Simulation summary

hexagonal LuYO<sub>3</sub> (P6<sub>3</sub>/mmc) was studied in r2SCAN, where its ρ<sub>calc</sub> equals 7.08 g cm⁻³, its energy above the lowest-energy combination of other phases equals 75 meV/atom and its cohesive energy per atom equals 7.18 eV/atom.